Simulation summary

Compound & Space group & Method & Result \\
\hline
thallium indium phosphide (TlIn$_2$P$_3$) & I-4m2 & PET-OMat-S (machine-learned potential) & volume of the conventional unit cell (12 atoms) 325.6 Å³; volume per atom 27.13 Å³ \\
Ag1 In3 Ir1 Pt1 Y3 & P-6 & DFT-r2SCAN & unit cell volume (Z = 1) 197.2 Å³; volume per atom 21.91 Å³ \\
Cu-Al compound CuAl & P3m1 & DFT-r2SCAN & unit cell volume (Z = 2) 54.01 Å³ \\
strontium barium sulfide (SrBa$_3$S$_4$) & Cmmm & DFT-r2SCAN & unit-cell volume 508.1 Å³; number of formula units Z 2 \\
Ti-Nb-Cu-Al compound TiNbCu$_4$Al$_2$ & Pmm2 & DFT-PBEsol & cell volume V (8 atoms) 109.6 Å³ \\
potassium lithium cadmium oxide (KLiCdO$_2$) & C2/m & vdW-DF-C09 & unit cell volume 305.3 Å³; number of formula units Z 4 \\
Cd1 Mo1 O6 Te1 & P-42$_1$m & MS2 & cell volume 253.4 Å³; number of atoms in the cell 18; volume per atom 14.08 Å³ \\
Cs2AgYBr6 & I4/mmm & DFT-PBEsol & cell volume V 682.4 Å³; number of atoms in the cell 20 \\